{"compound": "BrClIIn₃", "space_group": "P2₁/m, #11", "method": "r²SCAN+rVV10", "quadrupole coupling size (Br) [MHz]": 7.98, "highest NQR line (Br) [MHz]": 4.50, "field gradient Vzz (Cl) [×10²¹ V/m²]": -3.56, "field gradient's asymmetry (Cl)": 0.34, "quadrupole coupling size (Cl) [MHz]": 7.03, "highest NQR line (Cl) [MHz]": 3.58}
{"compound": "TlY2CuTe4", "space_group": "Cmcm", "method": "r²SCAN+rVV10", "quadrupole coupling size (Cu) [MHz]": 11.8, "highest NQR line (Cu) [MHz]": 6.56}
{"compound": "BaMgRhZn₂", "space_group": "P4/mmm, #123", "method": "r²SCAN", "quadrupole coupling size (Zn) [MHz]": 35.1, "highest NQR line (Zn) [MHz]": 10.5}
{"compound": "MnNb₂V₃", "space_group": "R-3m, #166", "method": "r²SCAN", "quadrupole coupling size (V) [MHz]": 0.878, "highest NQR line (V) [MHz]": 0.185, "field gradient Vzz (Mn) [×10²¹ V/m²]": -0.96, "field gradient's asymmetry (Mn)": 0.07, "quadrupole coupling size (Mn) [MHz]": 7.68, "highest NQR line (Mn) [MHz]": 2.30}
{"compound": "AlGa₈Mg₆", "space_group": "R-3, #148", "method": "r²SCAN", "quadrupole coupling size (Al) [MHz]": 5.03, "highest NQR line (Al) [MHz]": 1.51}
{"compound": "O₆RaSnSrZr", "space_group": "F-43m, #216", "method": "r²SCAN", "quadrupole coupling size (O) [MHz]": 2.88, "highest NQR line (O) [MHz]": 0.826}
{"compound": "TaNbMo3", "space_group": "C2/m", "method": "r²SCAN", "quadrupole coupling size (Nb) [MHz]": 9.28, "highest NQR line (Nb) [MHz]": 1.47}
{"compound": "Al₄GdNi", "space_group": "Cmcm, #63", "method": "r²SCAN", "quadrupole coupling size (Ni) [MHz]": 6.86, "highest NQR line (Ni) [MHz]": 3.91}
{"compound": "AlInLa₂O₆", "space_group": "P2₁/c, #14", "method": "r²SCAN", "quadrupole coupling size (In) [MHz]": 21.9, "highest NQR line (In) [MHz]": 3.49, "field gradient Vzz (Al) [×10²¹ V/m²]": -0.26, "field gradient's asymmetry (Al)": 0.26, "quadrupole coupling size (Al) [MHz]": 0.925, "highest NQR line (Al) [MHz]": 0.274}
{"compound": "Cs₃NaSb₂", "space_group": "C2/c, #15", "method": "r²SCAN+rVV10", "quadrupole coupling size (Sb) [MHz]": 576, "highest NQR line (Sb) [MHz]": 172}
{"compound": "BiCrHfO₆", "space_group": "P4₂nm, #102", "method": "r²SCAN+U", "quadrupole coupling size (Cr) [MHz]": 4.25, "highest NQR line (Cr) [MHz]": 2.40, "field gradient Vzz (Hf) [×10²¹ V/m²]": 13.1, "field gradient's asymmetry (Hf)": 0.72, "quadrupole coupling size (Hf) [MHz]": 1067, "highest NQR line (Hf) [MHz]": 216}
{"compound": "GeNiPr", "space_group": "Pnma, #62", "method": "r²SCAN", "quadrupole coupling size (Ge) [MHz]": 21.2, "highest NQR line (Ge) [MHz]": 3.49}
{"compound": "P₇Rb₃S₂₅Ti₃", "space_group": "P6₃, #173", "method": "r²SCAN+rVV10", "quadrupole coupling size (Ti) [MHz]": 8.75, "highest NQR line (Ti) [MHz]": 1.83}
{"compound": "Ti2TaZn", "space_group": "P4/mmm", "method": "r²SCAN", "quadrupole coupling size (Ta) [MHz]": 1108, "highest NQR line (Ta) [MHz]": 237, "field gradient Vzz (Zn) [×10²¹ V/m²]": -4.85, "field gradient's asymmetry (Zn)": 0.00, "quadrupole coupling size (Zn) [MHz]": 14.3, "highest NQR line (Zn) [MHz]": 4.29}
{"compound": "K4TcO5", "space_group": "I4", "method": "r²SCAN", "quadrupole coupling size (Tc) [MHz]": 106, "highest NQR line (Tc) [MHz]": 17.7}
{"compound": "Ti2PdAl", "space_group": "P4/mmm", "method": "r²SCAN", "quadrupole coupling size (Pd) [MHz]": 107, "highest NQR line (Pd) [MHz]": 32.1, "field gradient Vzz (Al) [×10²¹ V/m²]": -1.80, "field gradient's asymmetry (Al)": 0.00, "quadrupole coupling size (Al) [MHz]": 6.38, "highest NQR line (Al) [MHz]": 1.91}